| formula | symmetry | theory | result |
|---|---|---|---|
| Ga3AsSb2 | Cmc21, #36 | MACE-MPA-0+D3(BJ) (machine-learned potential) | unit-cell volume (Z = 4) 639.8 Å³; volume per atom 26.66 Å³ |
| Ag2CoSiTe4 | I-42m, #121 | PET-OMat-S (machine-learned potential) | unit-cell volume 473.2 Å³; number of formula units Z 2 |
| Al2SbCl | P-6m2 | rev-vdW-DF2 | unit-cell volume 213.5 Å³; number of formula units Z 2 |
| Pb3PtS7Te | R3m, #160 | MS-PBEl | unit-cell volume (hexagonal axes, 36 atoms) 1003 Å³; volume per atom 27.85 Å³ |
| CuSnAl2S5 (copper tin aluminum sulfide) | P3m1, #156 | LDA | unit-cell volume (Z = 1) 157.4 Å³ |
| PbS2 (lead(IV) sulfide) | Pnnm, #58 | PBEsol | unit-cell volume (Z = 2) 163.6 Å³ |
| Ge2Sb2Se5 | P-3m1 | rev-vdW-DF2 | unit-cell volume 226.0 Å³; number of formula units Z 1; volume per atom 25.11 Å³ |
| ordered SrZr0.5Ti0.5O3 | P4/mmm, #123 | PBEsol+U | unit-cell volume 130.6 Å³; number of atoms in the cell 10; volume per atom 13.06 Å³ |
| NiCo4 intermetallic | I4/mmm, #139 | PBEsol | unit-cell volume 103.6 Å³; number of atoms in the cell 10 |
| ordered GaAl0.5In0.5O3 | R3, #146 | PBEsol | unit-cell volume (hexagonal axes) 304.7 Å³; number of atoms in the cell 30 |
| ScIn2Al3N6 | P31m | PBEsol | unit-cell volume 152.2 Å³; number of formula units Z 1 |
| Ba3TlN (barium thallium nitride) | C2/m, #12 | r2SCAN | unit-cell volume 725.4 Å³; number of formula units Z 4 |